Kwant, on bands from HSE06 with spin-orbit coupling gives pyroxene-type BiGaO3 (remark: or less) a peak tunnelling current density under forward bias of -6 log₁₀ of A/cm² and a J_tunnel at 0.3 V reverse bias of -6 log₁₀ of A/cm².